Calculated properties

According to r²SCAN+rVV10 shifted to the HSE06 gap, ReNaH₂Cl₈ (P1̄) has a calculated onset energy in excess of the band gap Eg of 0.00 eV, a direct absorption onset at α = 10 μm⁻¹ of 0.92 eV, an α_dir(589 nm) of 0.92 per μm and an ideal solar cell efficiency for a 0.5 μm thick absorber with direct absorption only of 21.3 %.

According to r²SCAN shifted to the HSE06 gap + SOC, PbS (P63mc) has a calculated onset energy in excess of the band gap Eg of 0.17 eV, a direct absorption onset at α = 10 μm⁻¹ of 1.96 eV, an α_dir(589 nm) of 17 per μm and an ideal solar cell efficiency for a 0.5 μm thick absorber with direct absorption only of 9.3 %.